DFT results

Q: What does r²SCAN give for LaCu2Si (space group P63/mmc)?
A: The L* is 76, the CIELAB a* is -8, the CIELAB b* (+ yellow, − blue) is 7 and the chroma (C*ab) is 11.

Q: What does r²SCAN give for CdCuBi4S8 (space group C2/m)?
A: The computed Eg is 0.00 eV.

Q: What does r²SCAN shifted to the HSE06 gap give for LiNbOsGe (space group F-43m)?
A: The static refractive index n(0) is 4.46, the electronic contribution to the dielectric constant is 19.9, the refractive index n (λ = 589 nm) is 7.59, the energy at which direct absorption first reaches 1 per micrometre is 2.04 eV, the computed absorption edge offset above Eg is 1.15 eV and the energy at which direct absorption first reaches 10 per micrometre is 2.06 eV.

Q: What does r²SCAN+rVV10 give for Hf2VSe6 (space group C2/m)?
A: The V spin moment magnitude (with SOC) is 1.41 μ_B and the total spin mag. moment incl. SO coupling is 1.24 μB per formula unit.

Q: What does r²SCAN give for Sr2MgSbO6 (space group R-3)?
A: The Vzz(O) is 4.59 ×10²¹ V/m², the η of the EFG at O is 0.11, the unsigned quadrupole coupling constant (QCC) of O is 2.84 MHz and the highest-frequency O NQR line is 0.851 MHz.

Q: What does r²SCAN+U give for KCrW2O8 (space group P-3m1)?
A: The Curie-Weiss temperature θCW is -11 K.

Q: What does M05-2X give for GaAl3PAs3 (space group Amm2) (+3% biaxial strain in the (001) plane)?
A: The computed Eg is 3.72 eV.

Task: estimate the r²SCAN result for amorphous Fe56P24B20 (remark: a learned potential made the glass).
Answer: harmonic phonon specific heat at 100 K 0.236 kJ/(kg K), harmonic phonon specific heat at 150 K 0.350 kJ/(kg K), harmonic phonon specific heat at 200 K 0.425 kJ/(kg K), harmonic phonon specific heat at 250 K 0.474 kJ/(kg K), harmonic phonon specific heat at room temperature 0.507 kJ/(kg K) and harmonic phonon specific heat at 400 K 0.546 kJ/(kg K)

Q: What does r²SCAN give for the (1 0 1) facet of CaMgPb (space group Pnma) (Pb termination above Ca)?
A: The shift of the outer Pb atoms toward the vacuum, relative to the slab midplane is 0.05 angstrom.

Q: What does r²SCAN give for Ag2SnSbSe4 (space group P2/m)?
A: The volume per atom is 23.4 Å3/atom.

Q: What does r²SCAN+rVV10 give for OsBrCl4 (space group P-1)?
A: The electron DOS effective mass is 11 m_0, the effective density of states at the conduction band edge at room temperature is 9.1e+20 cm^-3, the CB1–CB2 separation within the CBM spin channel is 0.01 eV, the effective mass of a hole (m*h) is 5.1 m_0, the density of states effective mass of holes is 7.4 m_0 and the Nv at room temperature is 5e+20 cm^-3.

Task: estimate the r²SCANh result for Ca7Ta16PoO48 (space group Cm).
Answer: volume per atom 13.0 Å3/atom

Q: What does r²SCAN+rVV10 give for C8H24Cl2N2O (space group C2/c)?
A: The minimum H–O interatomic distance is 0.98 angstrom, the minimum H–N interatomic distance is 1.03 angstrom, the minimum C–H interatomic distance is 1.09 angstrom and the minimum H–Cl interatomic distance is 2.11 angstrom.

Task: estimate the r²SCAN with HSE06 band edges result for the point defect C(O) in RbSmO2 (space group R-3m) (remark: further charges may be stable; 4f levels left out).
Answer: trap level Et − Ev (+4/0) 2.29 eV, trap depth Ec − Et (+4/0) 2.64 eV, trap level Et − Ev (0/-1) 3.31 eV, trap depth Ec − Et (0/-1) 1.61 eV, trap level Et − Ev (-1/-2) 3.96 eV and trap depth Ec − Et (-1/-2) 0.97 eV

Task: estimate the r²SCAN result for FrPbSn (space group P4/nmm).
Answer: minimum Pb–Sn interatomic distance 3.15 angstrom and minimum Fr–Sn interatomic distance 4.04 angstrom

Task: estimate the r²SCAN result for Sc6SiTe3Se2 (space group C2/m).
Answer: volume per atom 23.0 Å3/atom

Q: What does r²SCAN give for RaSrAl4O8 (space group Imm2)?
A: The computed Eg is 5.00 eV.

Q: What does r²SCAN give for Ta2Si (ditantalum silicide) (space group I4/mcm)?
A: The orientation-averaged linear CTE (100 K) is 3.4 ppm/°C, the orientation-averaged linear CTE (200 K) is 4.9 ppm/°C, the orientation-averaged linear CTE (300 K) is 5.5 ppm/°C, the orientation-averaged linear CTE (400 K) is 5.8 ppm/°C, the orientation-averaged linear CTE (500 K) is 5.9 ppm/°C and the orientation-averaged linear CTE (700 K) is 6.1 ppm/°C.

Task: estimate the r²SCAN with HSE06 band edges result for the point defect Zr(Y) in scheelite-type yttrium orthovanadate (in the growth that favours it most) (remark: further charges may be stable).
Answer: defect formation energy at the valence band maximum (q = +1) -2.62 eV and defect formation energy at the valence band maximum (q = 0) 0.75 eV

Task: estimate the r²SCAN + SOC result for holes in AlCl3 (space group C2/m).
Answer: Seebeck coefficient (1e+18 cm⁻³ doping, 300 K) 606 μV K⁻¹, Seebeck coefficient (1e+19 cm⁻³ doping, 300 K) 409 μV K⁻¹, Seebeck coefficient (1e+20 cm⁻³ doping, 300 K) 231 μV K⁻¹ and Seebeck coefficient (1e+21 cm⁻³ doping, 300 K) 124 μV K⁻¹

Q: What does r²SCAN give for Ni3In2Se2 (space group R-3m)?
A: The electrical resistivity along the a axis at room temperature is 31 micro-ohm cm and the electrical resistivity along the c axis at room temperature is 58 micro-ohm cm.

Q: What does r²SCAN+rVV10 give for K2SnSe3 (space group P-1) (at 300 K)?
A: The cutoff frequency for 50% of the phonon heat transport in 100 nm grains is 28 1/cm and the cutoff frequency for 90% of the phonon heat transport in 100 nm grains is 96 1/cm.

Q: What does HSE06 + SOC give for holes in MgAl4O7 (space group C2/c)?
A: The Seebeck coefficient (1e+18 cm⁻³ doping, 600 K) is 780 μV K⁻¹, the Seebeck coefficient (1e+19 cm⁻³ doping, 600 K) is 582 μV K⁻¹, the Seebeck coefficient (1e+20 cm⁻³ doping, 600 K) is 385 μV K⁻¹ and the Seebeck coefficient (1e+21 cm⁻³ doping, 600 K) is 203 μV K⁻¹.

Task: estimate the r²SCAN result for Hf3Ni4Sb4 (space group I-42m).
Answer: electron DOS effective mass 2.0 m_0, effective density of states at the conduction band edge at room temperature 6.9e+19 cm^-3, energy separation between the two lowest conduction bands 0.00 eV, effective mass of a hole (m*h) 0.75 m_0, density of states effective mass of holes 3.4 m_0 and Nv at room temperature 1.6e+20 cm^-3